{"formula": "C2NbZr", "sg": "R-3m", "xc": "GGA-PBEsol", "unit-cell volume (hexagonal axes) [Å³]": 141.5, "number of atoms in the cell": 12}
{"formula": "ε-Ag3Sn", "xc": "GGA-PBE", "unit cell volume [Å³]": 155.4, "number of atoms in the cell": 8}
{"formula": "Cu2O6W", "sg": "P63/mcm", "xc": "r²SCAN", "unit cell volume (Z = 2) [Å³]": 178.9}
{"formula": "TiZn3Zr2", "sg": "P4/mmm", "xc": "r2SCAN+rVV10", "conventional cell volume (6 atoms) [Å³]": 102.6}
{"formula": "manganese chromate", "sg": "Pca21", "xc": "r2SCAN+U", "unit cell volume (24 atoms) [Å³]": 234.2}
{"formula": "Ni2FeSb", "sg": "P4/nmm", "xc": "r²SCAN", "unit cell volume (8 atoms) [Å³]": 124.7}
{"formula": "BaIn3NaP4", "sg": "P-43m", "xc": "MACE-MPA-0+D3(BJ) (machine-learned potential)", "cell volume V (9 atoms) [Å³]": 260.1}
{"formula": "C4GeSi2Sn", "sg": "I-4", "xc": "r²SCAN", "unit cell volume (16 atoms) [Å³]": 191.5}
{"formula": "Ca4Al6WO16", "sg": "I-43m", "xc": "HSE", "unit cell volume [Å³]": 824.6, "number of atoms in the cell": 54, "volume per atom [Å³]": 15.27}
{"formula": "Ru5Sc4Sn", "sg": "P4/mmm", "xc": "r²SCAN", "unit cell volume (Z = 1) [Å³]": 163.1, "volume per atom [Å³]": 16.31}
{"formula": "Ag4Sn", "sg": "I4/m", "xc": "PET-OMat-S (machine-learned potential)", "volume of the conventional unit cell [Å³]": 190.8, "number of atoms in the cell": 10, "volume per atom [Å³]": 19.08}
{"formula": "hcp Ir", "sg": "P63/mmc", "xc": "GFN1-xTB (tight binding)", "unit-cell volume [Å³]": 30.82, "number of atoms in the cell": 2}
{"formula": "PbSnF2Cl2", "sg": "P4mm", "xc": "PET-MAD-S 1.6 (machine-learned potential)", "volume of the conventional unit cell [Å³]": 120.2, "number of formula units Z": 1}
{"formula": "V3Fe3C4", "sg": "Amm2", "xc": "GGA-PBE", "unit-cell volume (20 atoms) [Å³]": 184.2}
{"formula": "1T-tungsten disulfide", "xc": "rev-vdW-DF2", "conventional cell volume [Å³]": 53.72, "number of formula units Z": 1}
{"formula": "TaV2SnS8", "sg": "P2/m", "xc": "rev-vdW-DF2", "unit cell volume [Å³]": 233.5, "number of formula units Z": 1}
{"formula": "wurtzite aluminum nitride", "xc": "DFT-LDA", "cell volume V [Å³]": 40.59, "number of formula units Z": 2, "volume per atom [Å³]": 10.15}
{"formula": "ordered Cd0.6Hg0.4Te", "sg": "Imm2", "xc": "r²SCAN", "volume of the conventional unit cell (20 atoms) [Å³]": 707.1}
{"formula": "MnTl12", "sg": "Im-3", "xc": "SevenNet-l3i5 (machine-learned potential)", "conventional cell volume (26 atoms) [Å³]": 794.8}
{"formula": "lithium oxide", "sg": "Fm-3m", "xc": "GGA-PBE", "volume of the conventional unit cell (Z = 4) [Å³]": 99.03}
{"formula": "Cl6LiRuTl", "sg": "P312", "xc": "r2SCAN+rVV10", "conventional cell volume [Å³]": 231.3, "number of formula units Z": 1}
{"formula": "aluminum monoxide", "sg": "Imm2", "xc": "r2SCAN+D3(BJ)-ATM", "volume of the unit cell (8 atoms) [Å³]": 115.8}
{"formula": "LuTa3O9", "sg": "P21/m", "xc": "PET-OMAD-S (machine-learned potential)", "volume of the conventional unit cell (26 atoms) [Å³]": 322.0}
{"formula": "IrZr3", "sg": "Pm-3n", "xc": "r²SCAN", "cell volume [Å³]": 157.9, "number of formula units Z": 2}